Calculated properties

Ca₇Mg₆Si₁₄ [P6/mmm, #191] | DFT-r2SCAN | permittivity at 633 nm (ε1) 11 | permittivity at 633 nm (ε2) 14
GdAgGe [P6̄2m, #189], (0001) surface, Gd₃Ge-terminated, with Ag₃Ge₂ beneath | DFT-r2SCAN | work function 3.40 eV
Hf₃Ti₂Pt₃ [P6₃/mcm, #193] | DFT-r2SCAN | net magnetic moment 0.00 μB per atom
Cs₅AuO₂Se [P4/mmm, #123] | DFT-HSE06 | formation energy -1.03 eV per atom